monoclinic RbSrFe$_3$O$_6$ (space group P2$_1$, #4) was studied in r²SCAN+U, by a search for non-collinear orders, where its net magnetic moment (non-collinear calculation) equals 0.00 μB per formula unit. Within r²SCAN+U, by a search for non-collinear orders, rhombohedral YCu$_3$InTc$_3$O$_{12}$ (space group R$\bar{3}$, #148) is found to have a net magnetic moment (non-collinear calculation) of 3.71 μB per formula unit.